Simulation summary

According to DFT-PBEsol, ZrNb3CN3 (Amm2) has a cell volume V (Z = 2) of 176.1 Å³. At the DFT (LDA) level, ZrTa3Si2Ge2Te4 (Fmm2) shows a cell volume V (Z = 4) of 1004 Å³. At the DFT-r2SCAN level, Mo3B4 (Immm) shows a unit cell volume (Z = 2) of 134.4 Å³ and a volume per atom of 9.603 Å³. At the rev-vdW-DF2 level, Sn2Ge3 (R3m) shows a unit-cell volume (hexagonal axes) of 857.9 Å³ and a number of atoms in the cell of 30. According to MACE-MPA-0 (machine-learned potential), TaNb9 (P4/mmm) has a conventional cell volume of 182.7 Å³ and a number of formula units Z of 1. At the DFT-HSE06 level, CdZn3Se2Te2 (Cm) shows a volume of the unit cell (16 atoms) of 440.0 Å³. At the SevenNet-l3i5 (machine-learned potential) level, SrLa2HfO6 (R-3) shows a volume of the unit cell (hexagonal axes, 30 atoms) of 488.0 Å³. According to rev-vdW-DF2, BiSbTe4 (P-6m2) has a volume of the unit cell of 205.4 Å³, a number of atoms in the cell of 6 and a volume per atom of 34.23 Å³. At the Stillinger-Weber (force field) level, Cd3HgTe4 (P-43m) shows a cell volume V of 271.3 Å³ and a number of atoms in the cell of 8. At the DFT-PBEsol level, Hf4ZrN5 (Immm) shows a volume of the unit cell of 228.3 Å³ and a number of formula units Z of 2. At the DFT-PBE level, zinc difluoride (Fm-3m) shows a cell volume (Z = 4) of 130.5 Å³. According to DFT-r2SCAN, Pb4B5P5O24 (R3) has a volume of the unit cell (hexagonal axes, Z = 3) of 1396 Å³. At the DFT (LDA) level, SrPd7 (Fm-3m) shows a unit cell volume (32 atoms) of 495.4 Å³. According to DFT-r2SCAN, Cs2RhClBr5 (I4mm) has a volume of the unit cell (Z = 2) of 604.9 Å³. According to PET-OMAD-S (machine-learned potential), niobium monophosphide (I4_1md) has a unit cell volume of 124.6 Å³ and a number of formula units Z of 4. At the MACE-MPA-0 (machine-learned potential) level, BaLaPd2Ga2 (P-3m1) shows a cell volume V (6 atoms) of 152.7 Å³. At the DFT-PBEsol level, Au2Ag (Immm) shows a volume of the unit cell of 101.0 Å³ and a number of formula units Z of 2. At the DFT-PBEsol level, GdCuIn (P-62m) shows a conventional cell volume (Z = 3) of 186.3 Å³ and a volume per atom of 20.70 Å³. According to BEEF-vdW, Li2CdSiS2Se2 (Fmm2) has a unit cell volume (Z = 4) of 727.2 Å³. According to PET-OMat-S+D3(BJ) (machine-learned potential), Mg2Ge2SbAs3 (C2) has a volume of the unit cell of 416.9 Å³ and a number of formula units Z of 2. At the vdW-DF3-opt2 level, Ru2AgCu5 (P3m1) shows a unit cell volume (Z = 1) of 103.4 Å³. At the HSEsol level, CsAs3O6 (P2_1) shows a cell volume of 391.4 Å³, a number of formula units Z of 2 and a volume per atom of 19.57 Å³. At the PET-OMAD-S (machine-learned potential) level, GaVSe4 (Pnc2) shows a unit cell volume of 241.0 Å³, a number of atoms in the cell of 12 and a volume per atom of 20.08 Å³. According to DFT-PBEsol, MnPd4Al5 (P4/mmm) has a volume of the unit cell of 136.7 Å³ and a number of formula units Z of 1. At the DFT-HSE06 level, wurtz-stannite CZSiS shows a unit-cell volume (16 atoms) of 293.3 Å³. At the DFT-HSE06 level, V6CoSi7 (P4/mmm) shows a volume of the conventional unit cell (Z = 1) of 169.7 Å³. At the rVV10 level, hexavanadium tridecaoxide (C2/m) shows a conventional cell volume (Z = 2) of 446.5 Å³ and a volume per atom of 11.75 Å³. At the PET-OMat-S (machine-learned potential) level, Co3TlInO8 (Cm) shows a cell volume V of 287.6 Å³ and a number of atoms in the cell of 26. According to DFT-HSE06, FeV2Se4 (Cm) has a cell volume V (14 atoms) of 272.3 Å³. According to SCAN, Pd2AsTe (P-6m2) has a conventional cell volume of 76.64 Å³ and a number of formula units Z of 1. At the CHGNet 0.3.0 (machine-learned potential) level, VGa (Cmcm) shows a unit cell volume of 114.2 Å³ and a number of formula units Z of 4. According to DFT-r2SCAN, Ti3Nb3Au2 (R32) has a volume of the unit cell (hexagonal axes) of 409.4 Å³ and a number of atoms in the cell of 24.